Computed values

- Sc2RuPt (Fm-3m): r2SCAN interband ε_2 at 3 eV 9.5, interband ε_2 at 5 eV 13
- C18H17Cl2NO5 (P1): r2SCAN+rVV10 valence-band hole effective mass at an angle of 15° to a 0.88 m₀, m_h* (15° from b*) 3.0 m₀
- trigonal SiTe2(0001)/cubic ZnS(111)B stack, lattice match 3: r2SCAN+rVV10 (remark: this method failed a lab check: work of separation) work of interfacial separation 0.490 J/m^2
- Sc3SiSe2 (Immm): r2SCAN interband ε_2 at 3 eV 9.6, interband ε_2 at 5 eV 6.0
- NiCoGe2 (Pmc21): r2SCAN single-crystal elastic constant C11 195 GPa, single-crystal elastic constant C12 106 GPa, single-crystal elastic constant C13 135 GPa, single-crystal elastic constant C22 219 GPa, single-crystal elastic constant C23 105 GPa, single-crystal elastic constant C33 243 GPa
- CuNi5Ge3 (P63/mcm): r2SCAN unscreened free-carrier plasma energy ħω_p 4.32 eV, minimum principal-axis bare plasma energy ħω_p,min 4.14 eV, lowest volume plasmon energy E_p 18.85 eV, plasmonic figure of merit −ε′/ε″ at 633 nm 0.00, solar absorptance of an opaque sample 44 %, T_lum (film thickness 10 nm) 36 %
- AuAgTe2 (C2/m): r2SCAN+rVV10 hyperbolic window width 0.24 eV, avg. Im ε_inter for λ from 800 to 2500 nm 34
- NbHf2Si2 (P4/mbm), (100) face, terminated by Si over Hf: r2SCAN workfunction 4.22 eV